First-principles data

## GaP, Br interstitial migration, charge state -1
DFT (r2SCAN) results
remark: The lowest form's or the saddle's largest moves, in the smaller cell and then in HSE06, add up to over 0.8 Å, so HSE06's value is less sure; not checked against measurements
energy barrier for migration in three dimensions: 1.14 eV

## zinc-blende Ge₀.₅Si₀.₅, Bᵢ defect
r2SCAN with HSE06 band edges results
remark: further charges may be stable
no. of unpaired e⁻ (charge +1): 0.00
no. of unpaired e⁻ (charge 0): 1

## Cd₂MgPbSSe₃ [No. 6]
hybrid DFT (HSE06) results
calculated energy gap: 1.21 eV

## CaS₃Sn₂ [No. 164], at 4.5 GPa
BEEF-vdW results
threshold energy for strong absorption (10 per micrometer): 1.913 eV
reflectivity R(λ = 589 nm): 40.39 %
index of refraction at 589 nm: 4.378
extinction coefficient κ (λ = 589 nm): 0.676
index of refraction at 193 nm: 1.101
extinction coefficient κ (λ = 193 nm): 2.000

## Ir₂Zn₃ [No. 12]
DFT (r2SCAN) results
Im ε_inter at ħω = 3 eV: 14
Im ε_inter at ħω = 5 eV: 9.1

## ordered AgGaTe₀.₅Se₁.₅ [No. 5]
r2SCAN+rVV10 results
E above hull: 12 meV/atom
cohesive energy per atom: 3.33 eV/atom
ρ: 5.79 g/cm³
formation energy per atom including spin-orbit coupling: -0.449 eV/atom

## Sc2Pd3Al9 [C2/c]
DFT (r2SCAN) results
elastic constant C44: 72.2 GPa
elastic constant C55: 75.2 GPa
elastic constant C66: 76.9 GPa
elastic constant C15: 4.2 GPa
elastic constant C25: -2.6 GPa
elastic constant C35: 5.2 GPa

## CN₃NbTi₃ [No. 123], on the lattice of Ti3HfCN3
optB88-vdW results
density of states within about 0.2 eV of the Fermi energy: 0.426 states/eV per atom

## Cu₂MgSe₄Sn [No. 121]
DFT (r2SCAN) results
V/N: 24.0 A^3/atom

## 4H SiC(11-20) on R-3c Ga2O3(01-12)
r2SCAN+rVV10 with HSE06 band edges results
valence band offset Ev(film) − Ev(substrate): 2.43 eV
conduction band offset Ec(film) − Ec(substrate): 0.94 eV

## C₂NiTb [No. 38]
DFT (r2SCAN) results
Im ε_inter at ħω = 3 eV: 9.4
Im ε_inter at ħω = 5 eV: 5.5

## Ba₈CuO₂₄W₃Y₄ [No. 139]
DFT (r2SCAN) results
remark: has imaginary modes; without LO-TO splitting
highest optical phonon frequency at Γ: 867 1/cm

## Pb(VO)2(PO4)2 [P21/c]
r2SCAN+U results
incompressibility: 80 GPa

## Li3TeI [P21/m]
r2SCAN+rVV10 results
mean net atomic charge of Li from Bader analysis: 0.88 e
mean net atomic charge of Te from Bader analysis: -1.73 e
mean net atomic charge of I from Bader analysis: -0.92 e

## BaO₇Pr₂Sc₂ [No. 136], at 600 K
DFT (r2SCAN) results
phonon frequency below which 50% of the heat is carried: 50 1/cm
phonon frequency below which 90% of the heat is carried: 250 1/cm

## Ba₂CuF₁₄Sn₂ [No. 15]
DFT (r2SCAN) results
effective mass of holes in the b direction: 34 m_0

## Al₃BN₂P₂ [No. 115], +2.4% biaxial strain in the (001) plane
DFT-PBEsol results
wavenumber of the lowest-lying optical phonon at the Brillouin zone centre (negative if imaginary): 170.3 1/cm

## thortveitite-type As₂Ca₂O₇
PBE0 results
calculated energy gap: 6.52 eV

## MoNbSe₆W [No. 8]
rVV10 results
density of states within about 0.2 eV of the Fermi energy: 0.446 states/eV per atom

## Co₃NPt [No. 221]
DFT-PBEsol results
wavenumber of the lowest-lying optical phonon at the Brillouin zone centre (negative if imaginary): 110.7 1/cm

## GeS₆Sn₂ [No. 164]
rev-vdW-DF2 results
V/N: 21.9 A^3/atom

## Al₂Cu₄ScZn [No. 123]
DFT (r2SCAN) results
density of states within about 0.2 eV of the Fermi energy: 0.360 states/eV per atom

## Ca₃O₁₂Ti₄U [No. 6]
r2SCAN+U results
ΔEf: -3.42 eV/atom

## Ag₅Cl₈Li [No. 82]
DFT (r2SCAN) results
orbital-resolved DOS at EF for Ag 4d (eV⁻¹ per Ag atom): 0.73
orbital-resolved DOS at EF for Cl 3p (eV⁻¹ per Cl atom): 0.62

## AlCuSTe [No. 9], Hᵢ defect
r2SCAN with HSE06 band edges results
zero-phonon transition energy for electron capture by the q = 0 defect: 1.54 eV
relaxation energy for electron capture in charge state 0: 0.35 eV
average phonon energy for electron capture in charge state 0: 88 meV
classical barrier height Eb for radiationless electron capture at defect charge 0: 1.00 eV
luminescence band maximum for radiative capture of an electron by the defect with charge 0: 1.19 eV
full width at half maximum of the emission band at 300 K for electron capture at charge 0: 0.43 eV

## HfO₄Si [No. 141], B_Si-La_Hf
hybrid DFT (HSE06) results
remark: the host may rearrange around B_Si–La_Hf(+1)
spin magnetic moment in the +1 charge state: 1 μB

## wurtz-stannite Cu₂S₄SiZn, -0.75% uniaxial strain along [001]
DFT-PBEsol results
median of the energy distribution of optical transitions: 5.395 eV
E_strain: 0.501 meV/atom
axial stress under uniaxial loading (tensile positive): -1.125 GPa

## ErMg₂S₃ [No. 164], (10-13) slab
DFT (r2SCAN) results
γ_surf: 0.67 J/m²

## cubic diamond (C), N_C defect, in the growth that favours it most
r2SCAN with HSE06 band edges results
formation energy ΔEf with the Fermi level at the center of the bandgap: 3.98 eV

## AgAl₂CuS₄ [No. 121], V_Al defect
hybrid DFT (HSE06) results
charge-state transition level (+/0) referenced to the VBM: 0.17 eV
charge-state transition level (+/0) under the CBM: 2.41 eV
charge-state transition level (2-/3-) referenced to the VBM: 1.43 eV
charge-state transition level (2-/3-) under the CBM: 1.15 eV

## Ce2NpTaN6 [P21/c]
DFT (r2SCAN) results
mean net atomic charge of Ce from Bader analysis: 2.05 e
mean net atomic charge of Np from Bader analysis: 2.34 e
mean net atomic charge of Ta from Bader analysis: 2.63 e
mean net atomic charge of N from Bader analysis: -1.51 e

## Li7SbO6 [R3]
DFT (r2SCAN) results
εs: 9.1